Calculated properties

formula; symmetry; functional; result
Cu2BeBr4; I-42m; r2SCAN meta-GGA; "electron effective mass mn* (density of states) 0.29 mₑ; Nc at room temperature 3.9e+18 per cm³; splitting between the lowest and second-lowest conduction bands 1.52 eV; effective mass (holes) 2.4 mₑ; mh* (DOS) 3.6 mₑ; Nv at room temperature 1.7e+20 per cm³"
orthorhombic Cs2Li3FeO4; Ibam; r2SCAN+U; "electron effective mass mn* (density of states) 19 mₑ; Nc at room temperature 2.1e+21 per cm³; ΔE to next CB (same spin) 0.00 eV; effective mass (holes) 27 mₑ; mh* (DOS) 14 mₑ; Nv at room temperature 1.3e+21 per cm³"
orthorhombic Sr5Sn2As6; Pbam; r2SCAN+rVV10; "electron effective mass mn* (density of states) 0.16 mₑ; Nc at room temperature 1.7e+18 per cm³; splitting between the lowest and second-lowest conduction bands 0.30 eV; effective mass (holes) 0.48 mₑ; mh* (DOS) 1.6 mₑ; Nv at room temperature 5.1e+19 per cm³"
rhombohedral KNa2ScCl6; R3; r2SCAN+rVV10; "electron effective mass mn* (density of states) 31 mₑ; Nc at room temperature 4.3e+21 per cm³; splitting between the lowest and second-lowest conduction bands 0.01 eV; effective mass (holes) 21 mₑ; mh* (DOS) 28 mₑ; Nv at room temperature 3.7e+21 per cm³"
monoclinic C6H4CdNO5P; P21/c; r2SCAN+rVV10; "electron effective mass mn* (density of states) 5.0 mₑ; Nc at room temperature 2.8e+20 per cm³; splitting between the lowest and second-lowest conduction bands 0.00 eV; effective mass (holes) 3.4 mₑ; mh* (DOS) 3.6 mₑ; Nv at room temperature 1.7e+20 per cm³"
Mg3VCl8; R-3m; r2SCAN+U+rVV10; "electron effective mass mn* (density of states) 2.7 mₑ; Nc at room temperature 1.1e+20 per cm³; ΔE to next CB (same spin) 0.11 eV; effective mass (holes) 18 mₑ; mh* (DOS) 9.5 mₑ; Nv at room temperature 7.4e+20 per cm³"
trigonal PtSeS; P3m1; r2SCAN+rVV10; "electron effective mass mn* (density of states) 0.98 mₑ; Nc at room temperature 2.4e+19 per cm³; splitting between the lowest and second-lowest conduction bands 0.27 eV; effective mass (holes) 0.73 mₑ; mh* (DOS) 1.1 mₑ; Nv at room temperature 2.8e+19 per cm³"
monoclinic Ba2Ho(BO3)2Cl; P21/m; r2SCAN meta-GGA; "electron effective mass mn* (density of states) 1.3 mₑ; Nc at room temperature 3.9e+19 per cm³; splitting between the lowest and second-lowest conduction bands 0.02 eV; effective mass (holes) 3.4 mₑ; mh* (DOS) 3.7 mₑ; Nv at room temperature 1.8e+20 per cm³"
tetragonal Bi2CmO4Br; P4/mmm; r2SCAN meta-GGA; "electron effective mass mn* (density of states) 0.29 mₑ; Nc at room temperature 4e+18 per cm³; ΔE to next CB (same spin) 2.00 eV; effective mass (holes) 2.1 mₑ; mh* (DOS) 3.2 mₑ; Nv at room temperature 1.4e+20 per cm³"
cubic perovskite PbGeO3; -; r2SCAN meta-GGA; "electron effective mass mn* (density of states) 0.18 mₑ; Nc at room temperature 1.8e+18 per cm³; effective mass (holes) 0.62 mₑ; mh* (DOS) 2.2 mₑ; Nv at room temperature 8.3e+19 per cm³; valence-band separation Ev1 − Ev2 1.29 eV"
C2H8Cl3CuN; P-1; r2SCAN+rVV10; "electron effective mass mn* (density of states) 7.2 mₑ; Nc at room temperature 4.9e+20 per cm³; ΔE to next CB (same spin) 0.01 eV; energy separation to the opposite-spin conduction band minimum 0.00 eV; effective mass (holes) 18 mₑ; mh* (DOS) 7.1 mₑ"
Ba2BiTaO6; C2/m; r2SCAN meta-GGA; "electron effective mass mn* (density of states) 0.60 mₑ; Nc at room temperature 1.2e+19 per cm³; splitting between the lowest and second-lowest conduction bands 0.28 eV; effective mass (holes) 0.45 mₑ; mh* (DOS) 0.84 mₑ; Nv at room temperature 1.9e+19 per cm³"
PO2F; P212121; r2SCAN+rVV10; "electron effective mass mn* (density of states) 0.58 mₑ; Nc at room temperature 1.1e+19 per cm³; splitting between the lowest and second-lowest conduction bands 1.27 eV; effective mass (holes) 5.2 mₑ; mh* (DOS) 9.7 mₑ; Nv at room temperature 7.6e+20 per cm³"
orthorhombic Sr4N2Te; Cmcm; r2SCAN+rVV10; "electron effective mass mn* (density of states) 0.37 mₑ; Nc at room temperature 5.6e+18 per cm³; splitting between the lowest and second-lowest conduction bands 0.36 eV; effective mass (holes) 1.7 mₑ; mh* (DOS) 1.8 mₑ; Nv at room temperature 6.1e+19 per cm³"
cubic SrMgNiH4; P213; r2SCAN meta-GGA; "electron effective mass mn* (density of states) 6.5 mₑ; Nc at room temperature 4.2e+20 per cm³; splitting between the lowest and second-lowest conduction bands 0.00 eV; effective mass (holes) 2.3 mₑ; mh* (DOS) 11 mₑ; Nv at room temperature 8.7e+20 per cm³"
rhombohedral AuScS2; R3m; r2SCAN meta-GGA; "electron effective mass mn* (density of states) 1.3 mₑ; Nc at room temperature 3.8e+19 per cm³; splitting between the lowest and second-lowest conduction bands 2.05 eV; effective mass (holes) 0.60 mₑ; mh* (DOS) 1.0 mₑ; Nv at room temperature 2.5e+19 per cm³"
monoclinic C11H11F3O4; C2; r2SCAN+rVV10; "electron effective mass mn* (density of states) 5.1 mₑ; Nc at room temperature 2.9e+20 per cm³; splitting between the lowest and second-lowest conduction bands 0.10 eV; effective mass (holes) 8.1 mₑ; mh* (DOS) 12 mₑ; Nv at room temperature 1.1e+21 per cm³"
Rb3CdBr5; I4/mcm; r2SCAN+rVV10; "electron effective mass mn* (density of states) 0.45 mₑ; Nc at room temperature 7.7e+18 per cm³; splitting between the lowest and second-lowest conduction bands 1.02 eV; effective mass (holes) 4.9 mₑ; mh* (DOS) 3.6 mₑ; Nv at room temperature 1.7e+20 per cm³"
monoclinic C15H15BrN4; P21/m; r2SCAN+rVV10; "electron effective mass mn* (density of states) 7.6 mₑ; Nc at room temperature 5.2e+20 per cm³; splitting between the lowest and second-lowest conduction bands 0.00 eV; effective mass (holes) 8.2 mₑ; mh* (DOS) 9.5 mₑ; Nv at room temperature 7.3e+20 per cm³"
rhombohedral Rb3Tb3ZrS8; R-3m; r2SCAN+rVV10; "electron effective mass mn* (density of states) 0.73 mₑ; Nc at room temperature 1.6e+19 per cm³; splitting between the lowest and second-lowest conduction bands 0.19 eV; effective mass (holes) 0.87 mₑ; mh* (DOS) 2.0 mₑ; Nv at room temperature 7.3e+19 per cm³"
TlCuFeF6; C2; r2SCAN+U; "electron effective mass mn* (density of states) 14 mₑ; Nc at room temperature 1.3e+21 per cm³; ΔE to next CB (same spin) 3.24 eV; energy separation to the opposite-spin conduction band minimum 0.73 eV; effective mass (holes) 47 mₑ; mh* (DOS) 17 mₑ"
FrAuH2; R-3m; r2SCAN+rVV10; "electron effective mass mn* (density of states) 1.3 mₑ; Nc at room temperature 3.7e+19 per cm³; splitting between the lowest and second-lowest conduction bands 0.00 eV; effective mass (holes) 1.4 mₑ; mh* (DOS) 2.2 mₑ; Nv at room temperature 8.4e+19 per cm³"
K2OsO4; C2/m; r2SCAN meta-GGA; "electron effective mass mn* (density of states) 15 mₑ; Nc at room temperature 1.4e+21 per cm³; ΔE to next CB (same spin) 0.03 eV; effective mass (holes) 22 mₑ; mh* (DOS) 13 mₑ; Nv at room temperature 1.2e+21 per cm³"
orthorhombic La2TiN3H; Immm; r2SCAN meta-GGA; "electron effective mass mn* (density of states) 1.1 mₑ; Nc at room temperature 3e+19 per cm³; splitting between the lowest and second-lowest conduction bands 1.23 eV; effective mass (holes) 0.65 mₑ; mh* (DOS) 1.0 mₑ; Nv at room temperature 2.6e+19 per cm³"
rhombohedral Li4CuH5; R-3m; r2SCAN meta-GGA; "electron effective mass mn* (density of states) 0.79 mₑ; Nc at room temperature 1.7e+19 per cm³; splitting between the lowest and second-lowest conduction bands 1.38 eV; effective mass (holes) 0.79 mₑ; mh* (DOS) 4.4 mₑ; Nv at room temperature 2.3e+20 per cm³"
rhombohedral Rb2NpNb3O12; R-3m; r2SCAN meta-GGA; "electron effective mass mn* (density of states) 38 mₑ; Nc at room temperature 6e+21 per cm³; splitting between the lowest and second-lowest conduction bands 0.47 eV; effective mass (holes) 2.9 mₑ; mh* (DOS) 6.0 mₑ; Nv at room temperature 3.7e+20 per cm³"
NaPbGaF6; P312; r2SCAN meta-GGA; "electron effective mass mn* (density of states) 0.68 mₑ; Nc at room temperature 1.4e+19 per cm³; splitting between the lowest and second-lowest conduction bands 1.64 eV; effective mass (holes) 1.2 mₑ; mh* (DOS) 1.9 mₑ; Nv at room temperature 6.6e+19 per cm³"
monoclinic Ba2Ce3S8; C2/m; r2SCAN+rVV10; "electron effective mass mn* (density of states) 33 mₑ; Nc at room temperature 4.8e+21 per cm³; splitting between the lowest and second-lowest conduction bands 0.00 eV; effective mass (holes) 2.2 mₑ; mh* (DOS) 3.5 mₑ; Nv at room temperature 1.6e+20 per cm³"
BiAl2Se4; P4/nnc; r2SCAN+rVV10; "electron effective mass mn* (density of states) 6.9 mₑ; Nc at room temperature 4.5e+20 per cm³; splitting between the lowest and second-lowest conduction bands 0.00 eV; effective mass (holes) 2.2 mₑ; mh* (DOS) 7.2 mₑ; Nv at room temperature 4.9e+20 per cm³"
monoclinic Mg5NiO6; C2/m; r2SCAN+U; "electron effective mass mn* (density of states) 28 mₑ; Nc at room temperature 3.8e+21 per cm³; ΔE to next CB (same spin) 0.00 eV; effective mass (holes) 7.3 mₑ; mh* (DOS) 17 mₑ; Nv at room temperature 1.8e+21 per cm³"
trigonal NpTiI6; P-31m; r2SCAN+U+rVV10; "electron effective mass mn* (density of states) 5.7 mₑ; Nc at room temperature 3.4e+20 per cm³; ΔE to next CB (same spin) 0.00 eV; energy separation to the opposite-spin conduction band minimum 0.56 eV; effective mass (holes) 2.1 mₑ; mh* (DOS) 2.9 mₑ"
orthorhombic LiSm2MnS5; Cmc21; r2SCAN meta-GGA; "electron effective mass mn* (density of states) 0.76 mₑ; Nc at room temperature 1.7e+19 per cm³; ΔE to next CB (same spin) 0.69 eV; effective mass (holes) 1.7 mₑ; mh* (DOS) 1.8 mₑ; Nv at room temperature 6.3e+19 per cm³"